Simulation summary

FeH2C8O8F12 in P-1 by r2SCAN+U+rVV10 => m_e* at 7° from a 20 mₑ
AgBr6Hg2Li in R-3 by r2SCAN+rVV10 => m_e* in the ab plane 0.30 mₑ, electron effective mass along the c axis 0.50 mₑ